crystal  space group  theory  U–N nearest-neighbor distance [Å]  Pu–N nearest-neighbor distance [Å]  Na–N nearest-neighbor distance [Å]
monoclinic Na3U2PuN6  C2/m  r2SCAN  2.17  2.33  2.59